Computed values

Pr(SO<sub>4</sub>)(OH) (P2<sub>1</sub>/c), at 300 K by DFT-r2SCAN -> κ<sub>lat</sub> 2.3 W/m-K, isotopically pure κ<sub>ph</sub> 2.3 W/m-K, κ<sub>lat</sub> (grain size 100 nm) 1.9 W/m-K, lattice thermal diffusivity α<sub>L</sub> 1.0 mm²/s, constant-volume heat capacity 2.23 MJ/(m³ K)
Mo2S3 (P21/m) by DFT-r2SCAN -> bulk modulus divided by modulus of rigidity 1.60, speed of longitudinal sound waves 5.79 km s⁻¹, speed of sound (transverse waves) 3.38 km s⁻¹, average acoustic velocity 3.75 km s⁻¹, Θ<sub>D</sub> 436 K, theoretical minimum κ<sub>L</sub> 1.1 W/m-K
hexagonal GaN(11-20) with a spinel MgSc<sub>2</sub>S<sub>4</sub>(100) overlayer by r²SCAN+rVV10 -> interface separation energy 0.975 J/m2, minimum interfacial distance 2.02 Å, interface dipole 0.433 eV
BAl<sub>2</sub>N<sub>3</sub> (Cc), +2% biaxial strain in the (100) plane, other dimensions held by vdW-DF-cx -> computed direct gap E<sub>g</sub>,dir 3.174 eV
Au<sub>3</sub>SbS<sub>3</sub> (R3c), V<sub>S</sub> center by r²SCAN with HSE06 band edges (remark: further charges may be stable) -> FWHM at 300 K of the luminescence from electron capture by a centre of charge +2 0.28 eV
Cr3Fe (P2/m) by DFT-r2SCAN -> mean atomic volume 12 Å³/atom
LaTaSbO (P4/nmm) by TM -> electronic density of states near the Fermi level (within about 0.2 eV) 0.557 states/eV per atom
SrAg<sub>2</sub>Si<sub>2</sub> (I4/mmm) by DFT-r2SCAN -> worst-axis resistivity scaling figure of merit ρ<sub>0</sub> × λ 17.5 ×10⁻¹⁶ Ω m²
NbAg2Au2 (Cm) by r²SCAN+SOC -> electronic density of states near the Fermi level (within about 0.4 eV) 0.690 states/eV per atom, formation energy referenced to the I4/m phases of NbAu<sub>4</sub> and NbAg<sub>4</sub> -63.25 meV atom⁻¹
(010)-oriented HgCd<sub>2</sub>Te<sub>2</sub>Se surface (Cmc2<sub>1</sub>), terminated by HgTe<sub>2</sub>Se over 2 Cd by r²SCAN+rVV10 -> mean of the two principal surface stresses (tension positive) 0.3 N/m
AgSi2P3 (Cmc21), (310) surface by DFT-r2SCAN (remark: may be polar) -> specific surface energy 0.6 J/m2
PtO<sub>2</sub>N<sub>2</sub> (R-3m) by r²SCAN + spin-orbit coupling -> hole-band spin splitting 0.00 meV, valence-band spin-splitting coefficient α 0.00 eV Å, spin splitting of the conduction band 0.00 meV, spin-splitting parameter α of the conduction band 0.00 eV Å